DFT results

Crystal; Space group; Theory; Ratio of the second-greatest to the greatest of the three principal plasma energies; Share of sunlight that a flat surface absorbs [%]; Transmittance of daylight through a film 10 nm thick [%]; Plasmonic quality −ε1/ε2 at 633 nm; Reflectance at 633 nm [%]; Contrast of the reflectance between polarisations at 633 nm [points]
tetragonal Ho-Mg-Sn compound HoMgSn; I4/mmm; DFT (r2SCAN); 1; 50; 27; 0.00; 44; 6